Simulation summary

K$_2$C$_2$O$_4$ in Pbam, orthorhombic | r2SCAN meta-GGA | elastic constant (C44): 5.2 GPa | elastic constant (C55): 1.8 GPa | elastic constant (C66): 26.9 GPa